| formula | theory | remark | calculated bandgap energy with band tails included [eV] |
|---|---|---|---|
| amorphous silicon yttrium titanium oxide (Y/(Si+Y+Ti) = 0.21, Ti/(Si+Y+Ti) = 0.05) | DFT (r2SCAN) | a learned potential made the glass | 3.712 |
| amorphous Si77Al23 oxynitride with 8% N | hybrid DFT (HSE06) | a learned potential made the glass | 5.555 |
| amorphous silicon aluminum oxide (Al/(Si+Al) = 0.41) | DFT (r2SCAN) | a learned potential made the glass | 4.702 |
| amorphous Si57La23Ta20 oxide | hybrid DFT (HSE06) | a learned potential made the glass | 5.318 |
| amorphous Si86Al7Y7 oxynitride with 14% N | DFT (r2SCAN) | a learned potential made the glass | 3.743 |